Computed values

Formula, Symmetry, System, Functional, Result
Y2ThNi9, R-3m, (0001) face, DFT-r2SCAN, ΔE_H2O* (r2SCAN) -0.91 eV; ΔE_NH3* (r2SCAN) -1.00 eV; adsorption energy of H2O relative to that of NH3 at the r²SCAN level 0.080 eV
NaO2, Pnma, (0 1 1) face, DFT-r2SCAN, ΔE_H2O* (r2SCAN) -0.55 eV